Simulation summary

Co4Ni3 (I4/mmm); r2SCAN meta-GGA; net magnetization 1.4 Bohr magnetons per atom
PtCuZn (Imm2); r2SCAN meta-GGA; spectral extent of optical hyperbolicity 0.00 eV; mean interband ε″ (800–2500 nm) 19
VCo2Pt6 (C2/m); r2SCAN meta-GGA; PDOS(E_F) of vanadium 3d orbitals per eV per atom of V 1.05; PDOS(E_F) of cobalt 3d orbitals per eV per atom of Co 1.00; PDOS(E_F) of platinum 5d orbitals per eV per atom of Pt 0.52
tetragonal V5Si3(101)/CsCl-type NdCd(111) stack, coincidence cell 2; r²SCAN+rVV10; W_sep 2.64 J/m^2; shortest interfacial contact distance 2.75 Å; contact potential across the interface 0.633 eV